When B19 IrW [Pmma, No. 51] is calculated with r2SCAN meta-GGA, the volume of the unit cell (4 atoms) is 59.29 Å³.
We ran r2SCAN+U on the barium cobalt oxide BaCo2O4 [Cmc2_1, No. 36] and found that its volume of the unit cell (Z = 8) is 847.3 Å³.